DFT results

| Crystal | Space group | Method | Result |
|---|---|---|---|
| Mg5Al2Sn | I4/mcm | DFT (r2SCAN) | (ρλ)_max (worst transport axis) 16.3 ×10⁻¹⁶ Ω m² |
| TiCuIn2 | #123 | DFT (r2SCAN) | (ρλ)_max (worst transport axis) 23.7 ×10⁻¹⁶ Ω m² |
| LaCoZnGa2 | #123 | DFT (r2SCAN) | (ρλ)_max (worst transport axis) 163 ×10⁻¹⁶ Ω m² |
| GdCo2B2 | I4/mmm | DFT (r2SCAN) | (ρλ)_max (worst transport axis) 18.6 ×10⁻¹⁶ Ω m²; spin polarization of the current 12 % |
| Ba9Mg4N | #87 | DFT (r2SCAN) | (ρλ)_max (worst transport axis) 111 ×10⁻¹⁶ Ω m² |
| Sr2IO6 | #128 | DFT (r2SCAN) | (ρλ)_max (worst transport axis) 295 ×10⁻¹⁶ Ω m²; spin polarization of the current -99 % |
| YCoPdGe2 | I-4m2 | DFT (r2SCAN) | (ρλ)_max (worst transport axis) 27.4 ×10⁻¹⁶ Ω m² |
| BaAu4Al8Ge | #99 | DFT (r2SCAN) | (ρλ)_max (worst transport axis) 83.4 ×10⁻¹⁶ Ω m² |
| WNi5Rh2 | #12 | DFT (r2SCAN) | (ρλ)_max (worst transport axis) 21.7 ×10⁻¹⁶ Ω m² |
| Ba6Zn2N | P21/c | DFT (r2SCAN) | (ρλ)_max (worst transport axis) 213 ×10⁻¹⁶ Ω m²; spin polarization of the current -1 % |
| Ag2Au8Ge | #123 | DFT (r2SCAN) | (ρλ)_max (worst transport axis) 11.3 ×10⁻¹⁶ Ω m² |
| Ni3RuAl4 | #123 | DFT (r2SCAN) | (ρλ)_max (worst transport axis) 25.3 ×10⁻¹⁶ Ω m² |
| Sr2CuZn3Ge4 | #115 | DFT (r2SCAN) | (ρλ)_max (worst transport axis) 33.0 ×10⁻¹⁶ Ω m² |
| CaMgAu | #139 | DFT (r2SCAN) | (ρλ)_max (worst transport axis) 37.0 ×10⁻¹⁶ Ω m² |
| Y8PTe4S3 | R-3m | r2SCAN+rVV10 | (ρλ)_max (worst transport axis) 90.0 ×10⁻¹⁶ Ω m² |
| Rh2PtIn | #139 | DFT (r2SCAN) | (ρλ)_max (worst transport axis) 16.2 ×10⁻¹⁶ Ω m²; spin polarization of the current 42 % |
| SrScIrO6 | #149 | DFT (r2SCAN) | (ρλ)_max (worst transport axis) 107 ×10⁻¹⁶ Ω m²; spin polarization of the current 100 % |
| Li4CaIn8 | #139 | DFT (r2SCAN) | (ρλ)_max (worst transport axis) 19.8 ×10⁻¹⁶ Ω m² |
| BaSrGa2Si2 | P-3m1 | DFT (r2SCAN) | (ρλ)_max (worst transport axis) 43.9 ×10⁻¹⁶ Ω m² |
| Sr2Rh2Sn | #43 | DFT (r2SCAN) | (ρλ)_max (worst transport axis) 47.6 ×10⁻¹⁶ Ω m² |
| HfFe8Al3 | P3m1 | DFT (r2SCAN) | (ρλ)_max (worst transport axis) 57.6 ×10⁻¹⁶ Ω m² |
| Nb4Ni2In5 | #10 | DFT (r2SCAN) | (ρλ)_max (worst transport axis) 30.5 ×10⁻¹⁶ Ω m² |
| Mg2Rh | #63 | DFT (r2SCAN) | (ρλ)_max (worst transport axis) 23.8 ×10⁻¹⁶ Ω m² |
| BaAgZn | P63/mmc | DFT (r2SCAN) | (ρλ)_max (worst transport axis) 17.9 ×10⁻¹⁶ Ω m² |
| InTiSe2 | #187 | DFT (r2SCAN) | (ρλ)_max (worst transport axis) 48.8 ×10⁻¹⁶ Ω m²; spin polarization of the current -24 % |
| IrIn3 | #62 | DFT (r2SCAN) | (ρλ)_max (worst transport axis) 22.7 ×10⁻¹⁶ Ω m² |
| Ti6NiC4 | Cmcm | DFT (r2SCAN) | (ρλ)_max (worst transport axis) 56.4 ×10⁻¹⁶ Ω m² |
| Sc3Zr2Si3 | P63/mcm | DFT (r2SCAN) | (ρλ)_max (worst transport axis) 22.0 ×10⁻¹⁶ Ω m² |
| Ba3Au | Cmcm | r2SCAN+rVV10 | (ρλ)_max (worst transport axis) 44.3 ×10⁻¹⁶ Ω m²; spin polarization of the current 21 % |
| Mo2Rh5Pt | #38 | DFT (r2SCAN) | (ρλ)_max (worst transport axis) 10.9 ×10⁻¹⁶ Ω m² |
| LaMnFeC2 | #119 | DFT (r2SCAN) | (ρλ)_max (worst transport axis) 29.0 ×10⁻¹⁶ Ω m²; spin polarization of the current 20 % |
| Sc2Zr2Rh3 | R-3m | DFT (r2SCAN) | (ρλ)_max (worst transport axis) 26.1 ×10⁻¹⁶ Ω m² |